La3Al (Pm-3m) | DFT-PBEsol | wavenumber of the lowest-lying optical phonon at the Brillouin zone centre (negative if imaginary): 42.55 cm^-1 | linear CTE α_avg (300 K): 11.84 ppm/K | macroscopic Grüneisen parameter at 300 K: 1.073 | isobaric heat capacity Cp at T = 300 K: 102.16 J/(mol K) | standard entropy at 298.15 K: 197.64 J/(mol K)
Li3Pb2NpSe6 (C2/m) | r2SCAN+rVV10 | energy above the convex hull: 48 meV per atom | energy of cohesion: 3.81 eV atom⁻¹ | N(EF): 0.30 per eV per atom | band value of the electronic specific heat coefficient: 8.6 mJ/(mol K²) | ρ_calc: 6.65 g/cm3 | E_form (SOC): -1.088 eV atom⁻¹
YNi6Ga6 (Immm) | DFT-r2SCAN | energy above the convex hull: 8 meV per atom | energy of cohesion: 4.25 eV atom⁻¹ | N(EF): 0.56 per eV per atom | band value of the electronic specific heat coefficient: 17.3 mJ/(mol K²) | ρ_calc: 8.19 g/cm3
Na2AgUSe4 (P2/m) | r2SCAN+rVV10 | energy above the convex hull: 39 meV per atom | energy of cohesion: 3.91 eV atom⁻¹ | N(EF): 0.45 per eV per atom | band value of the electronic specific heat coefficient: 8.40 mJ/(mol K²) | ρ_calc: 6.08 g/cm3 | E_form (SOC): -1.142 eV atom⁻¹